Calculated properties

At the r2SCAN+rVV10 level, RbTlCaBr6 in P-31c, #163 shows an EFG V_zz (Ca) of 0.21 ×10²¹ V/m², a Ca-site field-gradient asymmetry parameter of 0.00, a Ca quadrupolar coupling magnitude of 0.204 MHz, a highest-frequency Ca NQR line of 0.044 MHz, an EFG V_zz (Br) of 26.2 ×10²¹ V/m² and a Br-site field-gradient asymmetry parameter of 0.37.

At the r2SCAN meta-GGA level, Sr2Au4In3 in Cmce, #64 shows an EFG V_zz (Sr) of 1.30 ×10²¹ V/m², a Sr-site field-gradient asymmetry parameter of 0.07, a Sr quadrupolar coupling magnitude of 9.62 MHz and a highest-frequency Sr NQR line of 1.60 MHz.

At the r2SCAN meta-GGA level, FeNi2Pt in P4/mmm shows an EFG V_zz (Fe) of 2.62 ×10²¹ V/m², a Fe-site field-gradient asymmetry parameter of 0.00, an EFG V_zz (Ni) of -1.82 ×10²¹ V/m², a Ni quadrupolar coupling magnitude of 7.14 MHz and a highest-frequency Ni NQR line of 3.57 MHz.

At the r2SCAN meta-GGA level, Ti2FeNiIr2In2 in P-4m2 shows an EFG V_zz (Ni) of 0.36 ×10²¹ V/m², a Ni-site field-gradient asymmetry parameter of 0.00, a Ni quadrupolar coupling magnitude of 1.41 MHz, a highest-frequency Ni NQR line of 0.704 MHz, an EFG V_zz (In) of -1.82 ×10²¹ V/m² and an In-site field-gradient asymmetry parameter of 0.93.

At the r2SCAN meta-GGA level, KAgY2F8 in Pmmm, #47 shows an EFG V_zz (K) of -2.77 ×10²¹ V/m², a K-site field-gradient asymmetry parameter of 0.05, a K quadrupolar coupling magnitude of 4.04 MHz, a highest-frequency K NQR line of 2.02 MHz, an EFG V_zz (Ag) of -4.57 ×10²¹ V/m² and an Ag-site field-gradient asymmetry parameter of 0.03.

At the r2SCAN+rVV10 level, RbScSiSe4 in P2_1/m, #11 shows an EFG V_zz (Rb) of 2.44 ×10²¹ V/m², a Rb-site field-gradient asymmetry parameter of 0.49, a Rb quadrupolar coupling magnitude of 7.87 MHz, a highest-frequency Rb NQR line of 4.09 MHz, an EFG V_zz (Sc) of -3.10 ×10²¹ V/m² and a Sc-site field-gradient asymmetry parameter of 0.74.

At the r2SCAN meta-GGA level, MgNi2Sn2 in Pmmn, #59 shows an EFG V_zz (Mg) of 1.09 ×10²¹ V/m², a Mg-site field-gradient asymmetry parameter of 0.84, a Mg quadrupolar coupling magnitude of 5.25 MHz and a highest-frequency Mg NQR line of 1.43 MHz.

At the r2SCAN+U level, Bi2NiGeO6 in R3, #146 shows an EFG V_zz (Ni) of 0.22 ×10²¹ V/m², a Ni-site field-gradient asymmetry parameter of 0.19, a Ni quadrupolar coupling magnitude of 0.873 MHz, a highest-frequency Ni NQR line of 0.439 MHz, an EFG V_zz (Ge) of 1.40 ×10²¹ V/m² and a Ge-site field-gradient asymmetry parameter of 0.01.

At the r2SCAN meta-GGA level, BaCm2Si3O10 in P2_1/m, #11 shows an EFG V_zz (Ba) of 7.91 ×10²¹ V/m², a Ba-site field-gradient asymmetry parameter of 0.09, a Ba quadrupolar coupling magnitude of 45.1 MHz and a highest-frequency Ba NQR line of 22.6 MHz.

At the r2SCAN meta-GGA level, Y3Mg2RhPt2Zn in Amm2 shows an EFG V_zz (Mg) of -0.81 ×10²¹ V/m², a Mg-site field-gradient asymmetry parameter of 0.27, a Mg quadrupolar coupling magnitude of 3.90 MHz, a highest-frequency Mg NQR line of 1.15 MHz, an EFG V_zz (Rh) of -7.44 ×10²¹ V/m² and a Rh-site field-gradient asymmetry parameter of 0.77.

At the r2SCAN meta-GGA level, niobium subcarbide (Nb2C) in Pbcn, #60 shows an EFG V_zz (Nb) of -8.53 ×10²¹ V/m², a Nb-site field-gradient asymmetry parameter of 0.69, a Nb quadrupolar coupling magnitude of 66.0 MHz, a highest-frequency Nb NQR line of 10.6 MHz, an EFG V_zz (C) of -0.38 ×10²¹ V/m² and a C-site field-gradient asymmetry parameter of 0.33.

At the r2SCAN meta-GGA level, Sc5In in Amm2, #38 shows an EFG V_zz (In) of 14.0 ×10²¹ V/m², an In-site field-gradient asymmetry parameter of 0.12, an In quadrupolar coupling magnitude of 261 MHz and a highest-frequency In NQR line of 43.4 MHz.

At the r2SCAN+rVV10 level, alpha-K2Hg3Ge2S8 shows an EFG V_zz (K) of -0.52 ×10²¹ V/m², a K-site field-gradient asymmetry parameter of 0.63, a K quadrupolar coupling magnitude of 0.758 MHz, a highest-frequency K NQR line of 0.404 MHz, an EFG V_zz (Ge) of -3.56 ×10²¹ V/m² and a Ge-site field-gradient asymmetry parameter of 0.85.

According to r2SCAN meta-GGA, MgMn2Au8 in C2/m, #12 has an EFG V_zz (Mg) of -0.23 ×10²¹ V/m², a Mg-site field-gradient asymmetry parameter of 0.77, a Mg quadrupolar coupling magnitude of 1.10 MHz, a highest-frequency Mg NQR line of 0.303 MHz, an EFG V_zz (Mn) of -0.71 ×10²¹ V/m² and a Mn-site field-gradient asymmetry parameter of 0.87.

At the r2SCAN+rVV10 level, Hg3TiO2F6 in R-3m, #166 shows an EFG V_zz (Ti) of -0.62 ×10²¹ V/m², a Ti-site field-gradient asymmetry parameter of 0.00, a Ti quadrupolar coupling magnitude of 3.68 MHz, a highest-frequency Ti NQR line of 0.789 MHz, an EFG V_zz (O) of -17.3 ×10²¹ V/m² and an O-site field-gradient asymmetry parameter of 0.00.

According to r2SCAN+rVV10, RbBaPTe4 in P21/m has an EFG V_zz (Rb) of -2.49 ×10²¹ V/m², a Rb-site field-gradient asymmetry parameter of 0.49, a Rb quadrupolar coupling magnitude of 8.04 MHz, a highest-frequency Rb NQR line of 4.18 MHz, an EFG V_zz (Ba) of -6.50 ×10²¹ V/m² and a Ba-site field-gradient asymmetry parameter of 0.04.

According to r2SCAN meta-GGA, CaRh6Si4 in P-6m2, #187 has an EFG V_zz (Ca) of -1.50 ×10²¹ V/m², a Ca-site field-gradient asymmetry parameter of 0.00, a Ca quadrupolar coupling magnitude of 1.48 MHz and a highest-frequency Ca NQR line of 0.317 MHz.

At the r2SCAN meta-GGA level, Sc6SnGe2Te3 in C2/m, #12 shows an EFG V_zz (Sn) of 3.42 ×10²¹ V/m², a Sn-site field-gradient asymmetry parameter of 0.77, an EFG V_zz (Ge) of 0.37 ×10²¹ V/m², a Ge-site field-gradient asymmetry parameter of 0.43, a Ge quadrupolar coupling magnitude of 1.76 MHz and a highest-frequency Ge NQR line of 0.289 MHz.

According to r2SCAN meta-GGA, lithium hexafluorozirconate (Li2ZrF6) in P-31m, #162 has an EFG V_zz (Li) of -0.021 ×10²¹ V/m², a Li-site field-gradient asymmetry parameter of 0.00, a Li quadrupolar coupling magnitude of 0.020 MHz, a highest-frequency Li NQR line of 0.010 MHz, an EFG V_zz (Zr) of -2.29 ×10²¹ V/m² and a Zr-site field-gradient asymmetry parameter of 0.00.

At the r2SCAN meta-GGA level, AuTeO4 in P21/c shows an EFG V_zz (Te) of -12.0 ×10²¹ V/m² and a Te-site field-gradient asymmetry parameter of 0.30.

At the r2SCAN meta-GGA level, Nb2RuPd in P4/mmm, #123 shows an EFG V_zz (Nb) of -0.50 ×10²¹ V/m², a Nb-site field-gradient asymmetry parameter of 0.00, a Nb quadrupolar coupling magnitude of 3.91 MHz, a highest-frequency Nb NQR line of 0.651 MHz, an EFG V_zz (Ru) of 7.64 ×10²¹ V/m² and a Ru-site field-gradient asymmetry parameter of 0.00.

According to r2SCAN+rVV10, Cs2Ce2SeS3 in P3m1 has an EFG V_zz (Se) of 1.17 ×10²¹ V/m² and a Se-site field-gradient asymmetry parameter of 0.00.

At the r2SCAN meta-GGA level, Ca5Si2N6 in C2/c, #15 shows an EFG V_zz (Si) of 3.07 ×10²¹ V/m² and a Si-site field-gradient asymmetry parameter of 0.75.

At the r2SCAN+rVV10 level, titanium(IV) sulfide (TiS2) in P6_3mc, #186 shows an EFG V_zz (Ti) of -1.72 ×10²¹ V/m², a Ti-site field-gradient asymmetry parameter of 0.00, a Ti quadrupolar coupling magnitude of 10.3 MHz and a highest-frequency Ti NQR line of 2.20 MHz.

At the r2SCAN meta-GGA level, YCrRh4Ga2 in P4/mmm, #123 shows an EFG V_zz (Y) of 1.57 ×10²¹ V/m², an Y-site field-gradient asymmetry parameter of 0.11, an EFG V_zz (Cr) of 2.47 ×10²¹ V/m², a Cr-site field-gradient asymmetry parameter of 0.05, a Cr quadrupolar coupling magnitude of 8.97 MHz and a highest-frequency Cr NQR line of 4.49 MHz.

According to r2SCAN meta-GGA, RhPdSn4 in P4/mmm, #123 has an EFG V_zz (Sn) of -5.10 ×10²¹ V/m² and a Sn-site field-gradient asymmetry parameter of 0.95.

According to r2SCAN meta-GGA, Pd4CuInP in P4/mmm has an EFG V_zz (Cu) of -1.72 ×10²¹ V/m², a Cu-site field-gradient asymmetry parameter of 0.00, a Cu quadrupolar coupling magnitude of 9.14 MHz, a highest-frequency Cu NQR line of 4.57 MHz, an EFG V_zz (In) of -3.88 ×10²¹ V/m² and an In-site field-gradient asymmetry parameter of 0.00.

At the r2SCAN+U level, Cr4OF11 in P1, #1 shows an EFG V_zz (O) of -10.7 ×10²¹ V/m², an O-site field-gradient asymmetry parameter of 0.94, an O quadrupolar coupling magnitude of 6.65 MHz and a highest-frequency O NQR line of 1.77 MHz.

At the r2SCAN+rVV10 level, KNaTeBr6 in P312, #149 shows an EFG V_zz (K) of -0.20 ×10²¹ V/m², a K-site field-gradient asymmetry parameter of 0.00, a K quadrupolar coupling magnitude of 0.294 MHz, a highest-frequency K NQR line of 0.147 MHz, an EFG V_zz (Na) of 0.181 ×10²¹ V/m² and a Na-site field-gradient asymmetry parameter of 0.00.

According to r2SCAN meta-GGA, K2Pt(CN)4Cl2 in P2_1/c, #14 has an EFG V_zz (K) of 1.03 ×10²¹ V/m², a K-site field-gradient asymmetry parameter of 0.14, a K quadrupolar coupling magnitude of 1.50 MHz, a highest-frequency K NQR line of 0.752 MHz, an EFG V_zz (Cl) of 32.1 ×10²¹ V/m² and a Cl-site field-gradient asymmetry parameter of 0.03.

At the r2SCAN+rVV10 level, ordered Cs0.5Rb1.5NpTe3 in C2/m, #12 shows an EFG V_zz (Cs) of -8.35 ×10²¹ V/m², a Cs-site field-gradient asymmetry parameter of 0.50, a Cs quadrupolar coupling magnitude of 0.693 MHz and a highest-frequency Cs NQR line of 0.145 MHz.

At the r2SCAN+U level, CsTlUCl6 in P-31c shows an EFG V_zz (Cl) of 4.63 ×10²¹ V/m², a Cl-site field-gradient asymmetry parameter of 0.45, a Cl quadrupolar coupling magnitude of 9.15 MHz and a highest-frequency Cl NQR line of 4.73 MHz.